DFT results

Crystal	Symmetry	Theory	Remark	Result
Pd6Cu	R-3	PET-MAD-S 1.6 (machine-learned potential)	-	unit cell volume (hexagonal axes, Z = 3) 305.2 Å³
CuMgPtSb (copper magnesium platinum antimonide)	F-43m	PET-OMAD-S (machine-learned potential)	-	unit cell volume (Z = 4) 267.2 Å³
Ge2Sn	I-4m2	WC	-	unit-cell volume 319.8 Å³; number of formula units Z 4
BeHF	I212121	DFT (PBEsol)	-	volume of the conventional unit cell 126.4 Å³; number of formula units Z 4
intermetallic Ca2Zn3Al	Cm	HSE06 hybrid DFT	-	volume of the unit cell 263.8 Å³; number of atoms in the cell 12
BaRuB	P4/nmm	DFT-LDA	-	unit cell volume 147.7 Å³; number of formula units Z 2; volume per atom 24.61 Å³
Pd3Co3GeSi2	P-6	MACE-MPA-0 (machine-learned potential)	-	cell volume 116.4 Å³; number of atoms in the cell 9
intermetallic PtPdFe2	C2/m	DFT (PBEsol)	-	unit cell volume 107.0 Å³; number of atoms in the cell 8; volume per atom 13.38 Å³
rock-salt SrO	-	HSEsol	-	volume of the conventional unit cell 132.9 Å³; number of formula units Z 4
AuInCr4Te8 (gold indium chromium telluride)	F-43m	DFT (PBEsol)	-	unit cell volume (Z = 4) 1485 Å³
KMnS2	C2/c	r2SCAN meta-GGA	-	unit cell volume (16 atoms) 431.0 Å³
CeIrSi	Pnma	r2SCAN meta-GGA	-	unit cell volume 222.2 Å³; number of atoms in the cell 12; volume per atom 18.52 Å³
InSbPAs	Pmm2	DFT (PBE)	doubtful: it relaxed to a cell whose proportions differ from the given one's by over 8%	conventional cell volume (Z = 1) 101.0 Å³
In3AlP3As	P3m1	GFN1-xTB (tight binding)	-	unit cell volume (8 atoms) 202.7 Å³
CsVOF3	Pbam	r2SCAN meta-GGA	-	unit-cell volume 411.8 Å³; number of formula units Z 4; volume per atom 17.16 Å³
intermetallic Dy2NiSn6	Fm-3m	r2SCAN meta-GGA	-	unit cell volume (36 atoms) 885.2 Å³
IrSnS	P21/c	PET-OMat-S (machine-learned potential)	-	unit-cell volume (12 atoms) 230.8 Å³; volume per atom 19.24 Å³
SbAs3N4O4	P1	MACE-MPA-0 (machine-learned potential)	-	volume of the unit cell (Z = 1) 208.5 Å³
Si2Ge3C3	Cm	BEEF-vdW	-	volume of the conventional unit cell 224.1 Å³; number of formula units Z 2
intermetallic Sc2In	P63/mmc	DFT (PBEsol)	-	cell volume (Z = 2) 133.8 Å³; volume per atom 22.30 Å³
CaGeB3	Cmmm	DFT (PBE)	-	unit cell volume (Z = 4) 270.2 Å³
intermetallic Y3Pd8Zn	R3m	r2SCAN meta-GGA	-	unit cell volume (hexagonal axes, Z = 3) 653.0 Å³
Sc4PAsBiSb	P2/m	r2SCAN+SOC	-	unit cell volume (8 atoms) 181.4 Å³
In5GaP6 (indium gallium phosphide)	P-4m2	DFT (PBEsol)	-	cell volume (Z = 1) 293.5 Å³; volume per atom 24.46 Å³